When HfAuAl (Pnma) is calculated with a learned potential, quasi-harmonic to first order, at constant pressure, on a structure that the potential relaxed and DFT didn't, the MLIP-predicted specific heat at constant pressure at room temperature is 71.1 J/(mol K). When KBe<sub>2</sub>P<sub>2</sub> (I4/mmm) (element: K) is calculated with PBEsol, harmonic, at constant volume, the vibrational heat capacity at 298 K from PBEsol harmonic phonon calculations is 102.5 J/(mol K). When Sc<sub>2</sub>InH<sub>2</sub> (I4/mmm) (element: In) is calculated with r2SCAN, harmonic, the ω<sub>upper</sub>/ω<sub>lower</sub> of the lowest phonon gap (r2SCAN, 1 if none) is 1.11, the zero-point energy (r2SCAN) is 100.6 meV atom⁻¹, the S<sub>vib</sub>(298 K, r2SCAN) is 102.0 J/(mol K), the indium phonon band centre ω<sub>av</sub> (r2SCAN) is 107 cm^-1, the r²SCAN average force constant of indium is 91 N/m and the RMS displacement of In along one axis at 0 K (r2SCAN) is 0.04 angstrom. Experiment gives CdSiAs2 (I-42d) a standard entropy of 150.8 J/(mol K). When chalcopyrite CdSiAs2 (I-42d) is calculated with PBEsol, the frequency of the lowest Γ-point optical mode (negative values denote imaginary frequencies) is 44.70 cm^-1, the isotropically averaged linear thermal expansion coefficient (TEC) at room temperature is 4.730 ppm/K, the Grüneisen parameter at room temperature is 0.598, the constant-pressure heat capacity at room temperature is 91.28 J/(mol K) and the S(298.15 K) is 135.68 J/(mol K). When La<sub>3</sub>BS<sub>6</sub> (Cmc2<sub>1</sub>) is calculated with a learned potential, harmonic, on a structure that the potential relaxed and DFT didn't, the ω<sub>upper</sub>/ω<sub>lower</sub> of the lowest phonon gap (MLIP, 1 if none) is 1.09, the zero-point energy from a machine-learned potential is 43.3 meV atom⁻¹ and the vibrational entropy at 298 K from a machine-learning potential is 287 J/(mol K). When GdCo<sub>4</sub>B<sub>4</sub> (P4<sub>2</sub>/nmc) is calculated with a learned potential, quasi-harmonic to first order, at constant pressure, on a structure that the potential relaxed and DFT didn't, the MLIP-predicted specific heat at constant pressure at room temperature is 178.2 J/(mol K). We ran PET-OMAD-S (machine-learned potential) on BeAlNi<sub>2</sub> (Fm-3m) and found that its isotropically averaged linear thermal expansion coefficient (TEC) at room temperature is 11.55 ppm/K, its Grüneisen parameter at room temperature is 1.709, its constant-pressure heat capacity at room temperature is 86.56 J/(mol K) and its S(298.15 K) is 90.48 J/(mol K). We ran PBEsol, quasi-harmonic to first order, at constant pressure, with the electrons' part, if any on Heusler Ni<sub>2</sub>ZrIn (Fm-3m) and found that its isobaric heat capacity C<sub>p</sub> at room temperature (PBEsol) is 100.0 J/(mol K).